scheelite-type potassium perrhenate
functional: r2SCAN
average QTAIM atomic volume of K: 19.5 Å³
average QTAIM atomic volume of Re: 11.0 Å³
average QTAIM atomic volume of O: 17.7 Å³

Ga$_{3}$Al$_{2}$As$_{4}$Sb [#160]
functional: PBEsol
lowest q = 0 optical phonon frequency ν$_{opt}$ (minus sign if imaginary): 40.70 cm^-1
isotropic average of the lattice thermal conductivity tensor at 300 K: 20.98 W/m-K
basal-plane (⊥ c) lattice thermal conductivity at T = 300 K: 23.63 W/m-K
c-axis κ$_{lat}$ at 300 K: 15.67 W/m-K
directionally averaged lattice thermal conductivity at 300 K without isotope scattering: 21.28 W/m-K